First-principles data

With r²SCAN, we obtain for HfMn (Fd-3m) a volume of the conventional unit cell of 1686 Å³ and a number of formula units Z of 48.

With HSEsol, we obtain for La$_4$RhCu$_3$ (Pmm2, #25) a volume of the conventional unit cell (8 atoms) of 194.2 Å³.

With HSE, we obtain for MnCo$_5$Tl$_6$ (Cmmm, #65) (remark: doubtful) a volume of the conventional unit cell of 486.9 Å³ and a number of formula units Z of 2.

Calculations on CuGa2AsS2 (I-4m2) with HSE yield a volume of the conventional unit cell of 243.2 Å³, a number of atoms in the cell of 12 and a volume per atom of 20.27 Å³.